crystal & space group & theory & result \\
\hline
InAlSb2 & Pmn21 & LDA & unit cell volume 246.8 Å³; number of atoms in the cell 8 \\
Pb2SnO6 & C2/c & r2SCAN & unit cell volume (Z = 4) 471.2 Å³ \\
Sr2CaSe3 & Cmcm & HSE06 & unit cell volume (Z = 4) 708.2 Å³ \\
tetragonal Ba₂Sr₂Ag & P4/mmm & PET-OMat-S (machine-learned potential) & unit cell volume (Z = 1) 266.3 Å³; volume per atom 53.27 Å³ \\